Computed values

crystal & space group & method & result \\
\hline
Ru$_2$Sc$_3$Ca & P4/mmm, No. 123 & r2SCAN & average Bader charge of Ca 0.96 e; average Bader charge of Sc 1.23 e; average Bader charge of Ru -2.04 e \\
Sr$_2$SeBr$_2$ & R$\bar{3}$m, No. 166 & r2SCAN+rVV10 & average Bader charge of Sr 1.55 e; average Bader charge of Se -1.50 e; average Bader charge of Br -0.79 e \\
dithulium trisulfide (Tm$_2$S$_3$) & Ia$\bar{3}$, No. 206 & r2SCAN & average Bader charge of Tm 2.00 e; average Bader charge of S -1.34 e \\
Mg$_{10}$LaBa & Pmmm, No. 47 & r2SCAN & average Bader charge of Ba 1.04 e; average Bader charge of La 1.11 e; average Bader charge of Mg -0.22 e \\
AlCmO3 & R-3c & r2SCAN & average Bader charge of Al 2.60 e; average QTAIM charge on Cm 2.12 e; average Bader charge of O -1.57 e \\
Pt$_3$PdSb$_2$ & C2/m, No. 12 & r2SCAN & average Bader charge of Pd -0.09 e; average Bader charge of Pt -0.52 e; average Bader charge of Sb 0.83 e \\
SrZn2As2 & Pnma & r2SCAN & average Bader charge of Sr 1.47 e; average Bader charge of Zn 0.48 e; average Bader charge of As -1.22 e \\
ordered RhGe$_{0.5}$Si$_{0.5}$ & P2$_1$/m, No. 11 & r2SCAN & average Bader charge of Rh -0.62 e; average Bader charge of Ge 0.37 e; average Bader charge of Si 0.87 e \\
Pt$_5$NiFe$_4$ & P4/mmm, No. 123 & r2SCAN & average Bader charge of Fe 0.78 e; average Bader charge of Ni 0.40 e; average Bader charge of Pt -0.70 e \\
ZnLaSbO & R$\bar{3}$m, No. 166 & r2SCAN & average Bader charge of La 1.96 e; average Bader charge of Zn 0.37 e; average Bader charge of Sb -0.96 e; average Bader charge of O -1.38 e \\
Sc4CoPt & C2/c & r2SCAN & average Bader charge of Sc 1.34 e; average Bader charge of Co -2.32 e; average Bader charge of Pt -3.04 e \\
YLaTeO$_6$ & P$\bar{3}$1c, No. 163 & r2SCAN & average Bader charge of La 2.29 e; average Bader charge of Y 2.26 e; average Bader charge of Te 3.43 e; average Bader charge of O -1.33 e \\